DFT results

Within r2SCAN, Mg2Rh4Ga3 (C2/m) is found to have a second-order elastic constant C46 of 5.3 GPa.